Simulation summary

Formula, Space group, Functional, Result
tetragonal InCd4O5, I4/m, PBEsol, cell volume 263.6 Å³; number of formula units Z 2
monoclinic V3SrO8, P2_1/m, SevenNet-0 (machine-learned potential), conventional cell volume 327.2 Å³; number of formula units Z 2